Simulation summary

Q: What does r²SCAN+D3(BJ)-ATM give for C5H4N2O2 in P2_1/m (remark: doubtful)?
A: The electron band mass is 3.03 m0.

Q: What does r2SCAN give for AlS in Imm2?
A: The electron band mass is 0.51 m0.

Task: estimate the r2SCAN result for Rb2TlMgF5 in Immm.
Answer: electron band mass 0.93 m0

Task: estimate the TASK result for Au3AsS4 in Pmn21 (remark: doubtful).
Answer: electron band mass 1.23 m0

Task: estimate the r²SCAN+rVV10 result for C9H6BrClS in P2_1/c.
Answer: electron band mass 14.00 m0

Task: estimate the r2SCAN result for LaTaN2S in P4mm.
Answer: electron band mass 0.49 m0

Q: What does PBEsol give for CuAl2AsTe2 in I-4m2?
A: The electron band mass is 0.15 m0.

Task: estimate the r²SCAN+rVV10 result for K4Sm3BiS8 in R-3m.
Answer: electron band mass 0.69 m0